DFT results

r2SCAN run on Ti4IrAg [P4/mmm], (101) surface, ending in Ti over Ti and IrAg finished: surface energy = 2.27 J/m²
r2SCAN+rVV10 with HSE06 band edges run on cesium bromide (110) [Pm-3m] on InGaSb2 (112) [P-4m2] [zincblende (110)] finished: valence offset (film less substrate) = -3.22 eV, conduction offset (film less substrate) = 2.23 eV
r2SCAN+rVV10 run on iron platinum (001) [P4/mmm]/copper gallium oxide (01-12) [R-3m] junction (remark: this method failed a lab check: work of separation) finished: work of separation = 1.77 J/m²
r2SCAN+rVV10 run on a-Hf-Zr-Al-O (cation ratio Hf:Zr:Al = 67:25:8) (remark: a learned potential made the glass; this method failed its lab check; its conductivities tend to be low) finished: Allen-Feldman thermal conductivity at 300 K = 0.889 W/(m K), thermal diffusivity at 300 K = 0.346 mm²/s
r2SCAN run on orthorhombic NSc3Zn [Cmcm, no. 63] finished: density of states within about 0.2 eV of the Fermi level = 0.868 states/eV per atom
r2SCAN+rVV10 run on monoclinic CsP2Se7Y [C2, no. 5] finished: mean Bader basin volume (Cs) = 39.9 Å³, mean Bader basin volume (Y) = 15.6 Å³, mean Bader basin volume (P) = 14.9 Å³, mean Bader basin volume (Se) = 35.4 Å³
HSE06 with spin–orbit coupling run on tetragonal GeMg4Si [P4/mmm, no. 123] finished: undoped Seebeck coefficient (300 K) = -113 μV/K, undoped Seebeck coefficient (600 K) = -16 μV/K, undoped Seebeck coefficient (900 K) = -1 μV/K
r2SCAN with HSE06 band edges run on CuMg2GaS4 [I-42m], interstitial H finished: transition level above valence band (+1/0) = 1.55 eV, transition level below conduction band (+1/0) = 1.41 eV, transition level above valence band (0/-1) = 1.59 eV, transition level below conduction band (0/-1) = 1.37 eV
r2SCAN run on tetragonal As2SiV4 [I4/mcm, no. 140] (remark: metallic, and in good metals electrons carry most of the heat) finished: bulk over shear modulus = 1.19, longitudinal sound speed = 6.16 km/s, transverse sound speed = 3.87 km/s, mean sound speed = 4.26 km/s, Debye temperature = 518 K, minimum lattice thermal conductivity = 1.3 W/(m K)
r2SCAN+U run on triclinic As2Cu3O8 [P-1, no. 2] finished: computed least direct gap = 2.26 eV, computed band gap with spin-orbit coupling = 2.17 eV
Boltzmann equation in PET-MAD, on a structure that the potential relaxed and DFT didn't, with Li's mass set to 24.3 run on hexagonal LiO2Ta [P63/mmc, no. 194], temperature: 300, mass of: Li, mass: 24.3 finished: mean lattice thermal conductivity at 300 K by the Boltzmann equation in a learned potential, with one element's mass changed = 10.37 W/(m K), lattice thermal conductivity in its best direction at 300 K by the Boltzmann equation in a learned potential, with one element's mass changed = 13.62 W/(m K), lattice thermal conductivity in its worst direction at 300 K by the Boltzmann equation in a learned potential, with one element's mass changed = 3.87 W/(m K), ratio of the best direction's lattice thermal conductivity to the worst's at 300 K by the Boltzmann equation in a learned potential, with one element's mass changed = 3.52, mean lattice thermal conductivity with one isotope of each element at 300 K by the Boltzmann equation in a learned potential, with one element's mass changed = 10.84 W/(m K), mean width of the phonons, as a share of their frequency, at 300 K by the Boltzmann equation in a learned potential, with one element's mass changed = 1.78 %
r2SCAN run on Ni8Ga2Sb [C2/m], (001) surface, 16.4 Å film finished: mean distance to the nearest neighbour = 2.431 Å, distance between the film's outermost nuclei = 15.54 Å, shortest distance between two atoms = 2.399 Å
r2SCAN+rVV10 shifted to the HSE06 gap run on monoclinic C13H11N3O5 [P21, no. 4] finished: refractive index at long wavelengths = 1.77, electronic permittivity = 3.14, refractive index at 589 nm = 1.82, birefringence at long wavelengths = 0.413, birefringence at 589 nm = 0.466, Abbe number = 20
r2SCAN run on rhombohedral RbSb3Si3Sn16 [R3m, no. 160] finished: shear modulus = 21 GPa, Young's modulus = 51 GPa
r2SCAN run on tetragonal SbTiV [I4/mmm, no. 139] (remark: With all its spins parallel, the crystal lies 14 meV per spin above this order in r2SCAN, which is far less than in the model. So its spins don't follow the model, and none of these values can be relied on) finished: mean spins within spheres (V) = 1.00 μB
r2SCAN run on tetragonal Al2O6W [P42/mnm, no. 136], at 300 K finished: frequency below which heat is carried in 100 nm grains (50%) = 118 cm-1, frequency below which heat is carried in 100 nm grains (90%) = 348 cm-1
HSE06 run on rhombohedral DyNaS2 [R-3m, no. 166], negative charge carriers (e⁻) finished: Seebeck coefficient at 300 K (doping 1e+18 per cm³) = -528 μV/K, Seebeck coefficient at 300 K (doping 1e+19 per cm³) = -331 μV/K, Seebeck coefficient at 300 K (doping 1e+20 per cm³) = -150 μV/K, Seebeck coefficient at 300 K (doping 1e+21 per cm³) = -41 μV/K
r2SCAN+rVV10 run on rhombohedral BaSi2Sr2Zn2 [R-3m, no. 166] finished: interband ε2 (0.5 eV) = 21, interband ε2 (0.75 eV) = 14, interband ε2 (1 eV) = 12, interband ε2 (1.25 eV) = 12, interband ε2 (1.5 eV) = 13, interband ε2 (2 eV) = 13
DD-RSH-CAM run on tetragonal Ag2GeHgS4 [I-42m, no. 121], Ag monovacancy (V_Ag) finished: transition level above valence band (+1/-1) = 0.34 eV, transition level below conduction band (+1/-1) = 1.23 eV
r2SCAN with spin–orbit coupling run on monoclinic F11NaZnZr2 [C2/m, no. 12], holes finished: Seebeck coefficient at 900 K (doping 1e+18 per cm³) = 806 μV/K, Seebeck coefficient at 900 K (doping 1e+19 per cm³) = 607 μV/K, Seebeck coefficient at 900 K (doping 1e+20 per cm³) = 409 μV/K, Seebeck coefficient at 900 K (doping 1e+21 per cm³) = 208 μV/K
r2SCAN run on Sr3RhIn3Sn2 [P-62m] finished: permittivity at 633 nm (ε1) = -2.1, permittivity at 633 nm (ε2) = 20
r2SCAN+U run on trigonal Li2MnO2 [P-3m1, no. 164] finished: mean Bader charge (Li) = 0.87 e, mean Bader charge (Mn) = 1.44 e, mean Bader charge (O) = -1.59 e
r2SCAN+U, scaled to measurement run on monoclinic AlH6Mg3NO12Si3 [P21, no. 4] finished: energy of Mn²⁺'s emission from r2SCAN+U = 1.70 eV
r2SCAN+rVV10 run on a-Sn-Ga-Zn-O (cation ratio Sn:Ga:Zn = 53:38:9) (remark: a learned potential made the glass) finished: mean Born charge (Ga) = 3.10 e, mean Born charge (O) = -2.05 e, mean Born charge (Sn) = 4.05 e, mean Born charge (Zn) = 2.25 e